Formula; Symmetry; Method; Result
LaCuSi3; I4mm; DFT (r2SCAN); "width of the hyperbolic frequency range 0.00 eV; average interband ε₂ between 800 and 2500 nm 38"
La8Si3Sb3; C2; r2SCAN+rVV10; "n(La 5d) per atom summed over filled states 2.1; occupied La 5d band center relative to the Fermi level -2.07 eV; n(La 4f) per atom summed over filled states 0.1; occupied La 4f band center relative to the Fermi level -1.54 eV; n(Si 3p) per atom summed over filled states 3.0; occupied Si 3p band center relative to the Fermi level -1.56 eV"
Zr2PtGa2; P4/mbm; DFT (r2SCAN); "stiffness coefficient c11 222 GPa; stiffness coefficient c12 160 GPa; stiffness coefficient c13 93.2 GPa; stiffness coefficient c33 231 GPa; stiffness coefficient c44 107 GPa; stiffness coefficient c66 97.6 GPa"
ScHf6N; C2/c; DFT (r2SCAN); "V_zz at the Sc nucleus 1.75 ×10²¹ V/m²; electric field gradient asymmetry η at the scandium nucleus 0.19; absolute value of eQV_zz/h at the scandium nucleus 9.33 MHz; maximum scandium nuclear quadrupole resonance (NQR) frequency 1.99 MHz; V_zz at the N nucleus -0.45 ×10²¹ V/m²; electric field gradient asymmetry η at the nitrogen nucleus 0.20"